ordered Al0.25In0.75N in P63mc, hexagonal | MACE-MPA-0+D3(BJ) (machine-learned potential) | unit cell volume: 227.5 Å³ | number of atoms in the cell: 16 | volume per atom: 14.22 Å³
L12 Ni3Pt in Pm-3m, cubic | MACE-MPA-0 (machine-learned potential) | unit cell volume: 48.85 Å³ | number of atoms in the cell: 4